Calculated properties

formula, symmetry, theory, result
CdTi2Mo, P4/mmm, DFT (PBEsol), cell volume (4 atoms) 67.05 Å³
ZrWO5, Pm, DFT (r2SCAN), cell volume 95.33 Å³; number of formula units Z 1
TbCoSi3, I4mm, DFT (r2SCAN), cell volume 154.9 Å³; number of formula units Z 2; volume per atom 15.49 Å³
WCo3Al2, P4/mmm, hybrid DFT (HSE06), cell volume (Z = 1) 69.29 Å³
AgTaS3, R3c, DFT (PBEsol), "cell volume (hexagonal axes, 30 atoms) 587.4 Å³"
Zn5Se3Te2, R3m, PET-OMAD-S (machine-learned potential), cell volume (hexagonal axes) 738.2 Å³; number of formula units Z 3
Zn2MoWS8, P2, SCAN+rVV10, cell volume 243.9 Å³; number of formula units Z 1
Ga5AsSb4, Cm, DFT (PBEsol), cell volume 545.6 Å³; number of formula units Z 2
Rb2Sm2ZrSe6, C2/m, r²SCAN+rVV10, cell volume (22 atoms) 707.1 Å³; volume per atom 32.14 Å³
NbSi4C5, I-4m2, GFN1-xTB (tight binding), cell volume 236.3 Å³; number of formula units Z 2
CrMnS2, P4/mmm, DFT (PBE), cell volume 65.26 Å³; number of atoms in the cell 4
Tb5NiBi2, Pnma, DFT (r2SCAN), cell volume (32 atoms) 887.0 Å³
Nb3Mn3BeSi2, P-62m, DFT (r2SCAN), cell volume (Z = 1) 127.6 Å³
Sc4HfZrO10, Amm2, MACE-MPA-0+D3(BJ) (machine-learned potential), cell volume 436.2 Å³; number of formula units Z 2
RuGe, Pnma, rev-vdW-DF2, cell volume 121.3 Å³; number of formula units Z 4
Cs2KLuCl6, Fm-3m, WC, cell volume (Z = 4) 1325 Å³
V2FeSi, Ama2, DFT (r2SCAN), cell volume (Z = 4) 192.8 Å³
Cs4RhCuC4, P-3m1, DFT (PBE), cell volume 293.0 Å³; number of formula units Z 1; volume per atom 29.30 Å³
NaAg4Cl5, P-1, DFT (PBE), cell volume (Z = 1) 222.3 Å³
LiTiPtAl, P4/nmm, DFT (PBEsol), cell volume 118.1 Å³; number of formula units Z 2; volume per atom 14.76 Å³
TaTiHf3NbSi4, Pm, DFT (PBEsol), cell volume 164.0 Å³; number of atoms in the cell 10
zinc-blende aluminum antimonide, -, r²SCAN+D4, cell volume (8 atoms) 233.4 Å³; volume per atom 29.17 Å³
hexagonal gallium phosphide, -, GFN1-xTB (tight binding), cell volume 90.13 Å³; number of formula units Z 2
HfZrPt2S6Se2, Cm, r²SCAN+D3(BJ), cell volume 514.4 Å³; number of formula units Z 2
Zr2InN, P63/mmc, hybrid DFT (HSE06), cell volume 138.5 Å³; number of atoms in the cell 8; volume per atom 17.31 Å³
NbSi, Cmmm, DFT (r2SCAN), cell volume 62.71 Å³; number of atoms in the cell 4; volume per atom 15.68 Å³
WMoN, P4/nmm, DFT (PBEsol), cell volume (Z = 2) 70.54 Å³; volume per atom 11.76 Å³
CrTiC2, R-3m, SevenNet-0 (machine-learned potential), "cell volume (hexagonal axes, Z = 3) 109.9 Å³"
HgTe (mercury telluride), P42/mnm, hybrid DFT (HSE06), cell volume (8 atoms) 299.7 Å³
Heusler Co2MnSb, Fm-3m, DFT (PBEsol), cell volume 208.6 Å³; number of atoms in the cell 16; volume per atom 13.04 Å³
PbSi2N4, R3m, DFT (PBEsol), "cell volume (hexagonal axes, 42 atoms) 452.4 Å³"
NaLaRuH6, F-43m, DFT (PBE), cell volume 391.3 Å³; number of formula units Z 4; volume per atom 10.87 Å³